At the r2SCAN+U level, Sr2FeWO6 in P21 shows a magnetic moment per formula unit of 0.00 μB.
At the r2SCAN level, LiHg4 in Im-3m shows a magnetic moment per formula unit of 0.00 μB.
According to r2SCANh, InGa31O48 in P1 has a magnetic moment per formula unit of 0.00 μB.
According to r2SCAN+rVV10, NiAs2S4 in Pbam has a magnetic moment per formula unit of 0.00 μB.
At the r2SCAN level, Ga2Si2O7 in P-1 shows a magnetic moment per formula unit of 0.00 μB.
At the PBE level, Mn5Au4Si6 in Immm (remark: another spin order may be lower) shows a magnetic moment per formula unit of 1.47 μB.
According to r2SCAN, BaPt3Al4 in P4/mmm has a magnetic moment per formula unit of 0.00 μB.
At the r2SCAN+U level, Ba2FeO3 in P1 shows a magnetic moment per formula unit of 2.00 μB.
According to r2SCAN, SrGa4O7 in C2/c has a magnetic moment per formula unit of 0.00 μB.
At the r2SCAN+U level, PbMnIrO6 in P-31c shows a magnetic moment per formula unit of 0.00 μB.
At the PBE level, NiCu in P4/nmm shows a magnetic moment per formula unit of 0.40 μB.
According to r2SCAN+U, YCrSbO6 in P-31c has a magnetic moment per formula unit of 2.00 μB.
At the HSE06 level, ThCo2P2 in P4/nmm (remark: other calculations of this phase find no net moment) shows a magnetic moment per formula unit of 0.76 μB.
At the PBEsol level, Mn2BiS in R-3m (remark: another spin order may be lower) shows a magnetic moment per formula unit of 6.64 μB.
At the PBEsol level, FeMnNi3 in Imm2 (remark: another spin order may be lower) shows a magnetic moment per formula unit of 6.78 μB.
At the r2SCAN level, Gd(OH)2Cl in P21/m (remark: the magnetic order is undecided) shows a magnetic moment per formula unit of 7.00 μB.
According to r2SCAN, PtGeO4 in I41md has a magnetic moment per formula unit of 0.00 μB.
At the r2SCAN+rVV10 level, BaInS2Br in C2221 shows a magnetic moment per formula unit of 0.00 μB.
According to r2SCAN, Pt4Sn3Sb in P63/mmc has a magnetic moment per formula unit of 0.00 μB.
At the r2SCAN level, Ba4SnC3 in P21/m shows a magnetic moment per formula unit of 0.00 μB.
According to r2SCAN+U, Rb2CeMnO4 in P2/m has a magnetic moment per formula unit of 0.00 μB.
At the r2SCAN level, Sr2Ca2Mg7N8 in P3m1 shows a magnetic moment per formula unit of 0.00 μB.
At the r2SCAN level, Ag2BeSiS4 in I-4 shows a magnetic moment per formula unit of 0.00 μB.
According to PBEsol+SOC, EuPt5 in P6/mmm (remark: other calculations of this phase find no net moment) has a magnetic moment per formula unit of 6.48 μB.